| crystal | space group | functional | result |
|---|---|---|---|
| Sr2RhBiN | P4/mmm, #123 | r²SCAN+rVV10 | unscreened Drude plasma frequency ħω_p 3.78 eV; minimum unscreened ħω_p over polarizations 2.78 eV; lowest bulk plasmon energy 7.58 eV; localized surface plasmon resonance quality factor −ε1/ε2 at 633 nm 0.24; total solar absorptance of an opaque surface 48 % |
| CuAu5Bi4 | I4 | r2SCAN | unscreened Drude plasma frequency ħω_p 5.41 eV; minimum unscreened ħω_p over polarizations 5.00 eV; lowest bulk plasmon energy 10.62 eV; localized surface plasmon resonance quality factor −ε1/ε2 at 633 nm 0.93; total solar absorptance of an opaque surface 24 %; luminous transmittance T_lum for a 10 nm thin film 21 % |
| Au4Zn2In | R-3m, #166 | r2SCAN | unscreened Drude plasma frequency ħω_p 7.47 eV; minimum unscreened ħω_p over polarizations 6.71 eV; lowest bulk plasmon energy 10.74 eV; localized surface plasmon resonance quality factor −ε1/ε2 at 633 nm 2.1; total solar absorptance of an opaque surface 17 %; luminous transmittance T_lum for a 10 nm thin film 27 % |
| Y12Cu6Sn | Im-3, #204 | r2SCAN | unscreened Drude plasma frequency ħω_p 1.64 eV; lowest bulk plasmon energy 12.44 eV; total solar absorptance of an opaque surface 45 %; luminous transmittance T_lum for a 10 nm thin film 28 %; average interband ε₂ between 800 and 2500 nm 36 |
| Ni6In2N | P4/mmm, #123 | r2SCAN | unscreened Drude plasma frequency ħω_p 2.89 eV; minimum unscreened ħω_p over polarizations 2.24 eV; lowest bulk plasmon energy 14.57 eV; localized surface plasmon resonance quality factor −ε1/ε2 at 633 nm 0.03; total solar absorptance of an opaque surface 45 %; luminous transmittance T_lum for a 10 nm thin film 34 % |
| YMg3Cu2 | P6_3/mmc, #194 | r2SCAN | unscreened Drude plasma frequency ħω_p 4.34 eV; lowest bulk plasmon energy 11.97 eV; localized surface plasmon resonance quality factor −ε1/ε2 at 633 nm 0.89; total solar absorptance of an opaque surface 31 %; luminous transmittance T_lum for a 10 nm thin film 34 %; hyperbolic spectral bandwidth Δ(ħω) 0.00 eV |
| Sr2Ir2GaSn3 | Cm | r2SCAN | unscreened Drude plasma frequency ħω_p 3.88 eV; minimum unscreened ħω_p over polarizations 2.97 eV; lowest bulk plasmon energy 13.45 eV; localized surface plasmon resonance quality factor −ε1/ε2 at 633 nm 0.16; total solar absorptance of an opaque surface 47 %; luminous transmittance T_lum for a 10 nm thin film 38 % |
| Zr2NbC2 | C2/m, #12 | r2SCAN | unscreened Drude plasma frequency ħω_p 3.31 eV; minimum unscreened ħω_p over polarizations 2.96 eV; lowest bulk plasmon energy 19.79 eV; total solar absorptance of an opaque surface 49 %; luminous transmittance T_lum for a 10 nm thin film 33 %; hyperbolic spectral bandwidth Δ(ħω) 0.00 eV |
| Rb2AgCuBr4Cl2 | I4/mmm, #139 | r²SCAN+U+rVV10 | unscreened Drude plasma frequency ħω_p 1.81 eV; minimum unscreened ħω_p over polarizations 1.19 eV; lowest bulk plasmon energy 1.92 eV; width of the transparent window on the high-energy side of the plasmon 0.00 eV; total solar absorptance of an opaque surface 64 %; luminous transmittance T_lum for a 10 nm thin film 82 % |
| MgNi2Ga | P4/mmm | r2SCAN | unscreened Drude plasma frequency ħω_p 6.48 eV; minimum unscreened ħω_p over polarizations 6.10 eV; lowest bulk plasmon energy 15.82 eV; localized surface plasmon resonance quality factor −ε1/ε2 at 633 nm 0.26; total solar absorptance of an opaque surface 40 %; luminous transmittance T_lum for a 10 nm thin film 40 % |
| Lu2Ni2Al | Immm, #71 | r2SCAN | unscreened Drude plasma frequency ħω_p 4.35 eV; minimum unscreened ħω_p over polarizations 2.84 eV; lowest bulk plasmon energy 15.01 eV; localized surface plasmon resonance quality factor −ε1/ε2 at 633 nm 0.19; total solar absorptance of an opaque surface 38 %; luminous transmittance T_lum for a 10 nm thin film 27 % |
| Ba2TlIn | Amm2, #38 | r2SCAN | unscreened Drude plasma frequency ħω_p 2.03 eV; minimum unscreened ħω_p over polarizations 1.97 eV; lowest bulk plasmon energy 9.37 eV; total solar absorptance of an opaque surface 43 %; luminous transmittance T_lum for a 10 nm thin film 23 %; hyperbolic spectral bandwidth Δ(ħω) 0.00 eV |